| Formula | Symmetry | Case | Functional | Remark | Result |
|---|---|---|---|---|---|
| WMoGe | P3m1 | - | PW91 | - | mean Fermi velocity 3.030 10⁵ m/s |
| NaSn | P4/mmm | - | GGA-PBEsol | - | mean Fermi velocity 9.918 10⁵ m/s; shear modulus (Hill average) 20.06 GPa; Young's modulus (Hill average) 49.99 GPa; elastic constant C11 70.06 GPa; elastic constant C12 16.91 GPa; elastic constant C13 15.94 GPa |
| CsCl-type IrAl | - | (001) in-plane biaxial strain of -1.5% | r²SCAN | doubtful | mean Fermi velocity 3.822 10⁵ m/s |
| InAlNSb | R3m | - | GGA-PBE | doubtful | mean Fermi velocity 4.293 10⁵ m/s |
| PtCu | P-6m2 | - | r²SCAN | - | mean Fermi velocity 7.885 10⁵ m/s; Drude plasma energy (mean over directions) 7.098 eV; Drude plasma energy (in the basal plane) 7.887 eV; Drude plasma energy (along c) 5.172 eV; resistivity times mean free path, ρλ (mean over directions) 8.160 10⁻¹⁶ Ω m²; resistivity times mean free path, ρλ (in the basal plane) 6.792 10⁻¹⁶ Ω m² |
| HfN | P63/mmc | - | GGA-PBE | doubtful | mean Fermi velocity 4.991 10⁵ m/s |
| RhAl (rhodium aluminide) | P63/mmc | - | GGA-PBEsol | doubtful | mean Fermi velocity 5.099 10⁵ m/s |
| NiTe | P63/mmc | on the lattice of PdTe | GGA-PBE | - | mean Fermi velocity 4.000 10⁵ m/s; largest spin moment on one atom 0.000 μB |